First-principles data

Crystal  Space group  Method  Result
orthorhombic PtCa₃P₂  No. 62  HSE06, harmonic  S_vib (298 K, HSE06) 198.0 J/(mol K); HSE06 ratio of the top to the bottom of the first phonon gap (1 if gapless) 1; highest Γ-point phonon frequency without LO-TO splitting (HSE06) 294 cm-1; HSE06 imaginary soft-mode frequency (most negative value, 0 if none) 0 cm-1; lowest zone-center optical phonon frequency (HSE06, imaginary shown as negative) 52 cm-1; ⟨ωph⟩ (HSE06) 173 cm-1
monoclinic Ag₅Si₂S₇  No. 9  r²SCAN  E above hull 20 meV atom⁻¹; cohesive energy 3.57 eV per atom; D(EF) 0.71 per eV per atom; unrenormalised electronic heat capacity coefficient 23.5 mJ/(mol K²); theoretical density 4.54 g/cm^3
orthorhombic Ru₆Ti₅As  No. 71  r²SCAN  E above hull 17 meV atom⁻¹; cohesive energy 6.09 eV per atom; D(EF) 0.24 per eV per atom; unrenormalised electronic heat capacity coefficient 6.7 mJ/(mol K²); theoretical density 8.97 g/cm^3
tetragonal ZnPd₃Zr₈  No. 123  r²SCAN  E above hull 0.0 meV atom⁻¹; cohesive energy 5.37 eV per atom; D(EF) 0.59 per eV per atom; unrenormalised electronic heat capacity coefficient 16.7 mJ/(mol K²); theoretical density 7.68 g/cm^3